tetragonal DyNbO4 [I4_1/a], Cl-on-O substitution (ClO) by r2SCAN with HSE06 band edges → zero-phonon line (ZPL) for hole capture at q = 0 3.87 eV, E_rel (h⁺ capture at q = 0) 0.86 eV, mean phonon energy E_ph for capture of a hole by the 0 charge state 76 meV, lower bound on the Huang–Rhys factor S for hole capture in charge state 0 11.3, ΔE_b (classical, nonradiative hole capture, q = 0) 2.65 eV, emission peak energy for radiative hole capture in charge state 0 3.01 eV